First-principles data

Formula & Space group & Method & Result \\
\hline
Al₂ZnFe₅ & I4/mmm & r2SCAN meta-GGA & E_above_hull 125 meV per atom; cohesive energy (E_coh) 4.05 eV atom⁻¹; total density of states (TDOS) at E_F 0.79 per eV per atom; bare electronic specific heat coefficient γ 14.96 mJ/(mol K²); density ρ 6.67 g cm⁻³ \\
In₂Au₅Ca & Immm & r2SCAN meta-GGA & E_above_hull 58 meV per atom; cohesive energy (E_coh) 3.40 eV atom⁻¹; total density of states (TDOS) at E_F 0.31 per eV per atom; bare electronic specific heat coefficient γ 5.92 mJ/(mol K²); density ρ 11.97 g cm⁻³; formation energy per atom including spin-orbit coupling -0.402 eV atom⁻¹ \\